Within DFT (PBEsol), H₂HgSnO₄ (space group #26) is found to have a cell volume of 174.9 Å³ and a number of formula units Z of 2. Within DFT (r2SCAN), GaZn$_3$Li (space group #63) is found to have a cell volume (Z = 4) of 301.2 Å³ and a volume per atom of 15.06 Å³. Within r2SCAN+rVV10, LiSb$_3$Te$_2$ (space group #164) is found to have a cell volume (Z = 1) of 170.1 Å³ and a volume per atom of 28.35 Å³. ReMnSn$_2$O$_6$ (space group #225) was studied in DFT (PBEsol) (remark: doubtful), where its cell volume equals 476.4 Å³ and its number of formula units Z equals 4. Within DFT (r2SCAN), TiAl2 (space group P63/mmc) is found to have a cell volume of 189.7 Å³ and a number of atoms in the cell of 12. Within DFT (PBE), NdPrCo10 (space group Pmmm) is found to have a cell volume of 172.2 Å³, a number of formula units Z of 1 and a volume per atom of 14.35 Å³. Within SevenNet-0 (machine-learned potential), CrTlF$_6$ (space group #148) is found to have a cell volume (hexagonal axes, 24 atoms) of 380.8 Å³. Within HSE06+D3(BJ), InSbSe (space group #6) is found to have a cell volume (Z = 2) of 188.3 Å³ and a volume per atom of 31.38 Å³. Within rigid-ion Morse (force field), MnBa$_2$O$_3$ (space group #15) (remark: not the ground state) is found to have a cell volume of 877.8 Å³, a number of atoms in the cell of 48 and a volume per atom of 18.29 Å³. AlMn$_3$Ta$_2$ (space group #65) was studied in DFT (r2SCAN) (remark: doubtful: the run may have ended in a false, metastable or unconverged electronic or spin state), where its cell volume equals 174.2 Å³, its number of formula units Z equals 2 and its volume per atom equals 14.52 Å³. Rh2Se3 (space group Pbcn) was studied in r2SCAN+rVV10, where its cell volume (Z = 4) equals 362.6 Å³. CsSiPTe (space group #82) was studied in r2SCAN+rVV10, where its cell volume equals 1210 Å³ and its number of formula units Z equals 8. Ba2Mg2SiGe (space group Pmc21) was studied in DFT (r2SCAN), where its cell volume equals 336.8 Å³ and its number of formula units Z equals 2. Within DFT (r2SCAN), tetragonal SiS2 (space group I-42d) is found to have a cell volume (12 atoms) of 267.4 Å³. Within r2SCAN+rVV10, NbBiO$_3$ (space group #4) is found to have a cell volume of 320.0 Å³, a number of atoms in the cell of 20 and a volume per atom of 16.00 Å³. Al$_2$NAs (space group #156) was studied in PBE+D4, where its cell volume equals 112.1 Å³ and its number of formula units Z equals 2.